DFT results

When AuTaBr$_8$ (gold tantalum bromide) (space group P-1, #2) is calculated with r2SCAN+D4, the volume of the conventional unit cell (20 atoms) is 647.2 Å³ and the volume per atom is 32.36 Å³.
We ran r2SCAN+rVV10 on bismuth tellurium iodide (space group P3m1, #156) and found that its volume of the conventional unit cell is 115.3 Å³ and its number of formula units Z is 1.
We ran r2SCAN on intermetallic Fe$_2$NiCu (space group Pmmm, #47) and found that its volume of the conventional unit cell (4 atoms) is 45.76 Å³.
When Mg(ClO2)2 (space group P21/c) is calculated with r2SCAN+rVV10, the volume of the conventional unit cell is 192.4 Å³ and the number of formula units Z is 2.
We ran r2SCAN+rVV10 on huntite-type thulium aluminium borate and found that its volume of the conventional unit cell (hexagonal axes) is 530.4 Å³ and its number of atoms in the cell is 60.
We ran LDA on magnesium monoxide (space group Fm-3m, #225) and found that its volume of the conventional unit cell (Z = 4) is 73.80 Å³ and its volume per atom is 9.225 Å³.
We ran PBE on intermetallic LaCo$_2$Zn$_2$ (space group I4/mmm, #139) and found that its volume of the conventional unit cell (10 atoms) is 172.9 Å³.
When ZrSn$_3$Se$_8$ (zirconium tin selenide) (space group P-3m1, #164) is calculated with PET-OMAD-S+D3(BJ) (machine-learned potential), the volume of the conventional unit cell (Z = 1) is 283.4 Å³.